crystal & space group & case & functional & remark & result & measured \\
\hline
SnCuRu2Sc4 & #166 & - & r2SCAN meta-GGA & - & Fermi-level DOS projected onto Sc 3d orbitals (per eV per Sc atom) 0.46; Fermi-level DOS projected onto Ru 4d orbitals (per eV per Ru atom) 0.63; Fermi-level DOS projected onto Cu 3d orbitals (per eV per Cu atom) 0.17; Fermi-level DOS projected onto Sn 5s orbitals (per eV per Sn atom) 0.092; Fermi-level DOS projected onto Sn 5p orbitals (per eV per Sn atom) 0.25 & - \\
Nb2PdSe6 & #12 & - & optB88-vdW & - & ΔHf -0.69 eV per atom & - \\
Mg2SiO4 & #227 & -3.6% biaxial strain in the (001) plane, other dimensions held & r2SCAN meta-GGA & - & average nearest-neighbor distance 1.738 angstrom; shortest Mg nearest-neighbour distance 1.987 angstrom; maximum distance from Mg to its first-shell neighbors 2.044 angstrom & - \\
a-B13Fe67Y20 & - & - & r2SCAN meta-GGA & a learned potential made the glass; this method failed its lab check & phononic thermal conductivity kph at 300 K 0.60 W/(m K) & - \\
SrSn3 & R-3m & - & r2SCAN meta-GGA & - & shear modulus μ 13.6 GPa; E-modulus 35.2 GPa; Poisson ratio 0.29; ρ 6.21 g/cm^3; B 25.5 GPa; AU 2.1 & - \\
C28H22N4O2 & #2 & - & r2SCAN+rVV10 & - & mh* along [110] 1.6 m_e & - \\
CdMgS2 & #8 & - & r2SCAN meta-GGA & - & Cd 4d PDOS per atom integrated over occupied states 10; barycentre of the filled part of the Cd 4d band referenced to the valence band edge Ev -7.22 eV; S 3p PDOS per atom integrated over occupied states 5.4; barycentre of the filled part of the S 3p band referenced to the valence band edge Ev -1.68 eV & - \\
Y2N & R-3m & - & r2SCAN+rVV10 & - & net magnetisation M of the isolated layer 2.62 μB per formula unit; geometric thickness of one layer (without vdW radii) 2.64 angstrom; lattice strain on going from bulk to free-standing monolayer -0.5 %; bulk interlayer spacing 5.89 angstrom; shortest interlayer contact 3.83 angstrom & - \\
Co3Ge & Pm-3m & - & r2SCAN meta-GGA & - & σ_abs/V for a small spherical nanoparticle in water at λ = 400–700 nm 18 μm²/μm³; σ_abs/V for a small spherical nanoparticle in water at λ = 700–1350 nm 5.6 μm²/μm³ & - \\
Sn2Ni3CuS8 & #44 & - & r2SCAN meta-GGA & - & EFG Vzz (Cu) 1.68 ×10²¹ V/m²; EFG asymmetry (Cu) 0.69; magnitude of e²qQ/h at the Cu site 8.95 MHz; max. NQR freq. (Cu) 4.82 MHz; EFG Vzz (Sn) -3.85 ×10²¹ V/m²; EFG asymmetry (Sn) 0.03 & - \\
CdK4Cl6 & #167 & - & r2SCAN + SOC & - & SOC-induced valence-band spin splitting 0.00 meV; valence-band spin-splitting strength αv 0.00 eV Å; conduction-electron spin splitting 0.00 meV; spin-splitting coefficient α for conduction electrons 0.00 eV Å & - \\
NbS2 & #187 & - & r2SCAN+rVV10 & - & saturation magnetisation μ_0M_s 0.16 T; spin polarization at the Fermi level -72 % & - \\
Ca2SrAs2 & #164 & -2.4% biaxial strain in the (0001) plane & r2SCAN+D3(BJ)-ATM & - & V/N 29.4 Å³ per atom & - \\
NiAl3SiN5 & Pbam & - & r2SCAN meta-GGA & the magnetic order is undecided & magnetization M 0.10 μB/atom & - \\
Fe2VScC & #123 & - & HSE03 & - & computed energy gap 0.00 eV & - \\
Te substituting for Ge or Si at the Si0.5Ge0.5/Si(001) heterointerface & - & 1.69×10¹⁴ per cm² & r2SCAN meta-GGA & the alloy is an ordered stand-in & energy change on moving the impurity from the main interface site to the Si site in the bulk of Si0.5Ge0.5 0.09 eV; energy change on moving the impurity from the main interface site to the Ge site in the bulk of Si0.5Ge0.5 0.14 eV & - \\
Sc2MnRb2Se6 & #12 & - & r2SCAN + SOC & - & spin part of the magnetisation 0.11 T & - \\
Al6Ca4O13 & #217 & - & r2SCAN meta-GGA & - & ρ 2.59 g/cm^3; formation energy with respect to competing phases 38 meV atom⁻¹; atomisation energy per atom 6.19 eV per atom & density = 2.5 g/cm³ (sodalite type, single crystal, directly measured density) \\
melt-quenched amorphous Si0.57Al0.43OxNy (N/(N+O) = 0.37) & - & - & r2SCAN+rVV10 & a learned potential made the glass & mass density 2.901 g/cm^3; E-modulus 167.149 GPa; mean cation coordination number 4.136; average bond distance 1.749 angstrom; energy of formation ΔEf -2.297 eV per atom & - \\
Zn3AuAl2 & #166 & - & r2SCAN-L & - & DOS within ~0.2 eV of EF 0.332 states/eV per atom & - \\
Bi2Ni2HfMg & #122 & at 300 K & r2SCAN meta-GGA & - & lattice thermal conductivity κL of an individual 100 nm crystallite along the a axis 4.4 W/(m K); intragranular κ_lat along the b axis (grain size 100 nm) 4.4 W/(m K); intragrain lattice thermal conductivity along c for a grain size of 100 nm 3.7 W/(m K) & - \\
melt-quenched amorphous O0.5714In0.1429Ga0.1429Zn0.1429 & - & substitutional B on the Ga site, mean over sites & HSE06 hybrid DFT & this method missed its lab check; a learned potential made the glass; only 3 of 6 sites gave a value & Et − EV, vertical transition +1 → 0 2.07 eV; EC − Et, vertical transition +1 → 0 0.62 eV & - \\
Ga4AuPd3Y2 & #115 & - & r2SCAN meta-GGA & - & plasma energy ħω_p 5.16 eV; √⟨v_F²⟩ 5.88 ×10⁵ m/s; electrical resistivity times electron MFP 11.4 ×10⁻¹⁶ Ω m²; lowest plasma frequency ωp 3.92 eV; largest principal value of ωp 5.68 eV; product of bulk resistivity and mean free path (ρ0λ) along the optimal axis 9.42 ×10⁻¹⁶ Ω m² & - \\
Sn5O6 & P21/c & - & HSE06 hybrid DFT & - & high-frequency relative permittivity 5.76; refr. index 2.40; n_max − n_min 0.140; electronic zero-frequency reflectivity R(0) 0.169; high-frequency polarizability α∞ 27.7 Å³ per formula unit & - \\
K5HCl4 & #166 & - & r2SCAN meta-GGA & - & computed energy gap 4.04 eV & - \\
AlCdAgTe3 & #8 & substitutional N on the Te site, site 2a at 0.16 0 0.88, in the growth that favours it most & r2SCAN+rVV10 with HSE06 band edges & further charges may be stable & defect formation energy at the valence band maximum (q = -1) 3.57 eV & - \\
Ru4PrP12 & #204 & - & r2SCAN meta-GGA & - & r.m.s. velocity on the Fermi surface 2.19 10⁵ m/s & - \\
Sr2CrN3 & P-1 & holes & HSE06 + SOC & - & S at carrier concentration 1e+18 cm⁻³ and T = 300 K 718 μV/K; S at carrier concentration 1e+19 cm⁻³ and T = 300 K 519 μV/K; S at carrier concentration 1e+20 cm⁻³ and T = 300 K 322 μV/K; S at carrier concentration 1e+21 cm⁻³ and T = 300 K 129 μV/K & - \\
Sc5MgPt4 & P4/mmm & - & r2SCAN meta-GGA & - & width of the hyperbolic region 0.00 eV; avg. Im ε_inter for λ from 800 to 2500 nm 26 & - \\
CaSrSi2F12 & #148 & - & r2SCAN meta-GGA & - & ρ 3.11 g/cm^3; formation energy with respect to competing phases 19 meV atom⁻¹; atomisation energy per atom 5.23 eV per atom & - \\
Sc12Al11AsN24 & Pm & (101) surface & r2SCAN meta-GGA & may be polar & surface energy 1.63 J/m2 & - \\
Ir0.75Rh0.25Ge & Pnma & random alloy & r2SCAN meta-GGA & - & V/N 15.5 Å³ per atom & - \\